{"compound": "Fe₆C₃N₂", "space_group": "R3̄m, #166", "system": "at 4 GPa", "method": "HSE", "mean atomic volume [Å^3/atom]": 8.7}